{"formula": "tetragonal SrCu2O2", "sg": "I4_1/amd, tetragonal", "xc": "r2SCAN meta-GGA", "magnetization M [μB per atom]": 0.00}
{"formula": "tetragonal NaVN2", "sg": "I-42d, tetragonal", "xc": "r2SCAN meta-GGA", "3d orbital population per V atom (occupied states)": 3.1, "band center ε_3d − E_VBM of occupied V states [eV]": -2.89, "2p orbital population per N atom (occupied states)": 4.1, "band center ε_2p − E_VBM of occupied N states [eV]": -2.17}
{"formula": "tetragonal V3Al", "sg": "P4/mmm, tetragonal", "xc": "SOGGA", "remark": "doubtful: it includes the strain energy of another functional's geometry", "formation energy from the elements [eV/atom]": -0.15}
{"formula": "tetragonal LaNiRhP2", "sg": "P4/nmm, tetragonal", "xc": "r2SCAN meta-GGA", "shear modulus G [GPa]": 66.8, "Young's modulus [GPa]": 174, "Poisson's coefficient ν": 0.30, "density ρ [g cm⁻³]": 7.34, "bulk modulus under hydrostatic loading [GPa]": 146, "universal elastic anisotropy index": 0.19}
{"formula": "rhombohedral Mg3Rh3Sn", "sg": "R-3m, rhombohedral", "xc": "r2SCAN meta-GGA", "remark": "metallic, and in good metals electrons carry most of the heat", "Pugh ratio (K/G)": 1.75, "longitudinal sound velocity [km s⁻¹]": 5.49, "transverse sound velocity [km s⁻¹]": 3.13, "Debye-averaged speed of sound [km s⁻¹]": 3.48, "characteristic Debye temperature Θ [K]": 402, "minimum lattice contribution to the thermal conductivity [W m⁻¹ K⁻¹]": 0.99}
{"formula": "Te3As4", "sg": "R-3m", "xc": "SOGGA", "remark": "doubtful", "mean density of states in a window of roughly ±0.4 eV centred on E_F [states/eV per atom]": 0.225}
{"formula": "cubic SrRhP", "sg": "P2_13, cubic", "case": "wavelength: 633, thickness: 10", "xc": "r2SCAN meta-GGA", "CIE 1976 colour parameter b*": 3, "metric chroma (C*)": 4, "solar absorptance of a flat surface [%]": 49, "visible light transmittance of a film 10 nm thick [%]": 28, "width of the photon-energy range with indefinite permittivity [eV]": 0.00, "reflectance contrast between polarisations at 633 nm [points]": 0}
{"formula": "cubic SrMnAl3", "sg": "Pm-3m, cubic", "xc": "r2SCAN meta-GGA", "incompressibility [GPa]": 55}
{"formula": "perovskite KMgH3 (110)/cubic ZnSe (110) junction", "xc": "r²SCAN+rVV10", "work of separation per unit area [J/m2]": 0.972, "minimum distance across the interface d_min [Å]": 1.70, "dipole potential step across the interface [eV]": -1.60}
{"formula": "tetragonal K2MgH4", "sg": "I4/mmm, tetragonal", "case": "Sr substitutional on K", "xc": "r²SCAN with HSE06 band edges", "E(0/+) - E_VBM [eV]": 4.39, "E_CBM - E(0/+) [eV]": 0.12}
{"formula": "monoclinic CoRh2Se4", "sg": "C2/m, monoclinic", "xc": "r2SCAN meta-GGA", "volume dependence of the magnetic moment, ∂ln m/∂ln V": 0.54, "bulk modulus under hydrostatic loading [GPa]": 80.4}
{"formula": "RbZnRuCl6", "sg": "P312", "xc": "r²SCAN+rVV10", "V/N [Å3/atom]": 27.3}
{"formula": "La2AuSn2", "sg": "C2/m", "xc": "r2SCAN meta-GGA", "C46 [GPa]": 1.1}
{"formula": "CuScGeS4", "sg": "I-4", "xc": "GGA-PBEsol", "incompressibility [GPa]": 38}
{"formula": "tetragonal MgInBi2", "sg": "P4/mmm, tetragonal", "xc": "r²SCAN+rVV10", "absorption cross section per particle volume (C_abs/V) for a small sphere immersed in water, 400 to 700 nm [μm²/μm³]": 9.7, "absorption cross section per particle volume (C_abs/V) for a small sphere immersed in water, 700 to 1350 nm [μm²/μm³]": 3.3}
{"formula": "orthorhombic Pd3Pt", "sg": "Cmmm, orthorhombic", "xc": "r2SCAN meta-GGA", "reflectance (λ = 450 nm) [%]": 69, "reflectance (λ = 550 nm) [%]": 72, "reflectance (λ = 633 nm) [%]": 75, "reflectance (λ = 650 nm) [%]": 76}